First-principles data

| Compound | Symmetry | Functional | Result |
|---|---|---|---|
| Ti2Rh5P | Pbam | HSE06 | computed band gap 0.00 eV |
| Mn2VSi | Fm-3m | r2SCAN | formation energy -0.40 eV per atom |